DFT results

compound & symmetry & case & method & remark & theoretical smallest valence-to-conduction band gap at the same k-point [eV] \\
\hline
RbNaIn2Br4 & P2/m & - & r2SCAN+SOC & - & 2.551 \\
tetragonal TiZnBaSe$_4$(100) surface & P4/nbm & thickness t = 4.1 Å & HSE06 hybrid DFT & - & 3.070 \\
PbCdS2 & P3m1 & at 2 GPa & HSE06@PBE & - & 2.497 \\
orthorhombic SnGaZnSb$_3$ & Imm2 & - & HSE06 hybrid DFT & doubtful & 0.307 \\